PET-OMat-S (machine-learned potential) gives Ga3Rh (Pm-3m) a volume of the conventional unit cell (4 atoms) of 61.71 Å³.
MACE-MPA-0 (machine-learned potential) gives MoLaO4 (I4_1/amd) a unit cell volume of 404.6 Å³ and a number of atoms in the cell of 24.
r²SCAN predicts that AlIn3PN3 (P3m1) has a unit cell volume (8 atoms) of 132.8 Å³ and a volume per atom of 16.60 Å³.
r²SCAN predicts that Cd2La2Ge (Cmcm) has a unit cell volume of 568.4 Å³ and a number of formula units Z of 4.
DFT-LDA predicts that ordered Na0.5K0.5F (R-3m) has a unit cell volume (hexagonal axes) of 169.9 Å³, a number of atoms in the cell of 12 and a volume per atom of 14.16 Å³.
rVV10 gives LaFBr2 (P6_3/mmc) a conventional cell volume (8 atoms) of 215.8 Å³ and a volume per atom of 26.97 Å³.
r²SCAN predicts that Ti2AlGe3 (Amm2) has a volume of the unit cell of 189.8 Å³ and a number of atoms in the cell of 12.
PET-OMat-S (machine-learned potential) gives HfZr6In (Amm2) a unit cell volume (Z = 6) of 1099 Å³.
BEEF-vdW predicts that MoNbAgO6 (P-42_1m) has a volume of the conventional unit cell of 241.2 Å³, a number of atoms in the cell of 18 and a volume per atom of 13.40 Å³.
r2SCAN+rVV10 gives Ga2Fe2S5 (P-3m1) a unit-cell volume of 170.1 Å³, a number of atoms in the cell of 9 and a volume per atom of 18.90 Å³.
GGA-PBEsol predicts that Ni2Pt2Co3Fe3 (P4mm) has a unit cell volume of 117.2 Å³ and a number of atoms in the cell of 10.
GGA-PBEsol gives PtZr2HfS8 (C2/m) a unit cell volume (Z = 2) of 511.3 Å³ and a volume per atom of 21.30 Å³.
PW91 gives Pt (Fm-3m) a conventional cell volume of 62.76 Å³ and a number of atoms in the cell of 4.
GGA-PBEsol predicts that Ru3WNi2Cu2Al8 (Fmmm) has a volume of the conventional unit cell of 836.9 Å³, a number of formula units Z of 4 and a volume per atom of 13.08 Å³.
r2SCAN+D4 predicts that AlGa3N4 (C2/m) has a unit cell volume of 144.1 Å³ and a number of formula units Z of 2.
GGA-PBEsol predicts that nickeline (nickel arsenide) (P6_3/mmc) has a unit-cell volume of 55.83 Å³ and a number of formula units Z of 2.
GGA-PBEsol gives Nb3PtSi4 (Pm) a volume of the unit cell of 120.5 Å³ and a number of atoms in the cell of 8.
DFT-LDA gives Ru5Ir (P-6m2) a unit cell volume (Z = 1) of 79.57 Å³ and a volume per atom of 13.26 Å³.
r²SCAN predicts that ScMnN2 (P-3m1) has a cell volume V (4 atoms) of 39.52 Å³ and a volume per atom of 9.880 Å³.
SevenNet-0 (machine-learned potential) gives Ga6Al2Y (P6/mmm) a conventional cell volume (Z = 1) of 166.9 Å³.
optB86b-vdW predicts that ZrSe (Cmcm) has a conventional cell volume of 158.1 Å³, a number of formula units Z of 4 and a volume per atom of 19.77 Å³.
r2SCAN+D3(BJ) gives Zr3PtS6Se2 (P3m1) a cell volume (Z = 1) of 273.0 Å³ and a volume per atom of 22.75 Å³.
r2SCAN+rVV10 predicts that PaScLiSe4 (Imma) has a volume of the conventional unit cell (28 atoms) of 743.7 Å³.
r2SCAN+rVV10 predicts that LiCsSbCl6 (P312) has a cell volume (Z = 1) of 288.4 Å³.